Simulation summary

- LaAlO₃ (Cmcm), Mg_Al center, Wyckoff site 4c, atomic coordinates 0, 0.41, 0.25: r2SCAN with HSE06 band edges (remark: further charges may be stable) full width at half maximum of the emission band at room temperature for electron capture at charge 0 0.66 eV
- SrCaNF (R3m), V_Ca center: r2SCAN with HSE06 band edges full width at half maximum of the emission band at room temperature for electron capture at charge -1 0.46 eV
- monoclinic HfMo₂O₈ (C2/c), F_O center, 8f site, fractional coordinates 0.09, 0.11, 0.58: r2SCAN with HSE06 band edges (remark: further charges may be stable) full width at half maximum of the emission band at room temperature for hole capture at charge 0 0.67 eV
- SrZnO₂ (Pnma), Li_Zn center: DD-RSH-CAM (remark: further charges may be stable) full width at half maximum of the emission band at room temperature for electron capture at charge 0 0.71 eV
- Ta₉VO₂₅ (I4̄), Si_V center: r2SCAN with HSE06 band edges (remark: further charges may be stable) full width at half maximum of the emission band at room temperature for electron capture at charge 0 0.76 eV
- Si2(CN2)N2 (Aea2), S on N's site, site 8b at 0.03 0.09 0.06: r2SCAN with HSE06 band edges full width at half maximum of the emission band at room temperature for electron capture at charge +1 0.91 eV
- V₂O₃(SeO₃)₂ (P2₁/c), Mo_V center, 4e Wyckoff site, (x, y, z) = (0.04, 0.17, 0.43): r2SCAN+rVV10 with HSE06 band edges full width at half maximum of the emission band at room temperature for hole capture at charge 0 0.47 eV
- K₂(OH)Br (P2₁/m), V_K center, 2e Wyckoff site, (x, y, z) = (0.2, 0.25, 0.38): r2SCAN with HSE06 band edges (remark: further charges may be stable) full width at half maximum of the emission band at room temperature for electron capture at charge 0 0.62 eV
- niningerite (MgS), Dy_Mg center: r2SCAN with HSE06 band edges (remark: further charges may be stable) full width at half maximum of the emission band at room temperature for hole capture at charge 0 0.38 eV
- Mg₂ZnP₂ (P3m1), V_Zn center: r2SCAN with HSE06 band edges (remark: further charges may be stable) full width at half maximum of the emission band at room temperature for electron capture at charge +4 0.33 eV
- MgSn(BO3)2 (R-3), N on O's site: r2SCAN with HSE06 band edges full width at half maximum of the emission band at room temperature for hole capture at charge -1 0.81 eV
- Y₂OS₂ (P2₁/c), V_Y center, 4e Wyckoff site, (x, y, z) = (0.08, 0.14, 0.32): r2SCAN with HSE06 band edges (remark: further charges may be stable) full width at half maximum of the emission band at room temperature for electron capture at charge -2 0.46 eV